Calculated properties

When orthorhombic Mg₆TaO₈ [Cmme, orthorhombic] (gap: G0W0, wavelength: 589, thickness: 500) is calculated with an independent-particle absorption spectrum (r2SCAN, shifted to G0W0's gap), the calculated absorption onset offset E_onset − E_g is 0.34 eV, the index of refraction n for 589 nm light is 1.86 and the optical birefringence at 589 nm is 0.261.